| crystal | space group | method | calculated E_gap [eV] |
|---|---|---|---|
| Sc₂TiO₅ | Cmc2₁, #36 | r2SCAN meta-GGA | 3.72 |
| CsNaV2O6 | C2/c | r2SCAN meta-GGA | 3.33 |